First-principles data

When hcp Nb (P63/mmc) (no spin) is calculated with r2SCAN, the theoretical band gap is 0.00 eV. Experiment gives Nb (Im-3m) a band gap of 0 eV (a metal, no gap).